DFT results

r²SCAN with spin–orbit coupling run on Fe₂NiIr (I4/mmm, no. 139) finished: mL(Fe) with spins along the c direction = 0.074 Bohr magnetons, orbital moment per Fe atom (M ∥ a) = 0.076 Bohr magnetons
r²SCAN with spin–orbit coupling run on TiCrP (P-62m, no. 189) finished: mL(Ti) with spins along the c direction = -0.003 Bohr magnetons, orbital moment per Ti atom (M ∥ a) = -0.003 Bohr magnetons
r²SCAN with spin–orbit coupling run on BiMnO₃ (bismuth manganite) (Pnma, no. 62) finished: mL(Mn) with spins along the c direction = -0.016 Bohr magnetons, orbital magnetic moment of manganese with spins along the b axis = -0.013 Bohr magnetons
r²SCAN with spin–orbit coupling run on BiCr₂TaO₈ (Cmmm, no. 65) finished: orbital magnetic moment of chromium with spins along the b axis = -0.035 Bohr magnetons, mL(Cr) with spins along the c direction = -0.036 Bohr magnetons